According to r2SCAN, Fe2Pd8Au (C2/m, no. 12) has a theoretical E_g (with SOC) of 0.00 eV.